Computed values

Compound & Symmetry & Functional & Fully spin-polarised energy range at the top of the valence band [eV] & Energy of the other spin channel's band edge above the conduction band minimum [eV] \\
\hline
K3VCl6 & P21/c & r2SCAN+U+rVV10 & 0.96 & 1.20 \\
Ba6P2N & P21/c & r2SCAN+rVV10 & 0.24 & 0.03 \\
AcH2F6 & C2/m & r²SCAN & 0.23 & 6.38 \\
F6PuRb3 & P21/c & r2SCAN+U & 4.39 & 0.15 \\
EuMo2O8Tl & Pbcn & r²SCAN & 0.02 & 3.29 \\
BaF8Na2U & P1 & r2SCAN+U & 3.32 & 1.11 \\
Ce3Na4S8Tb & R-3m & r²SCAN & 2.04 & 0.14 \\
TlV(SO4)2 & P-3 & r2SCAN+U & 1.25 & 1.30 \\
K5Mo4O16Yb & C2/c & r²SCAN & 0.24 & 3.14 \\
barium chromate(V) & Cc & r2SCAN+U & 2.42 & 0.80 \\
K3PuS6Y2 & C2/m & r2SCAN+rVV10 & 1.49 & 0.47 \\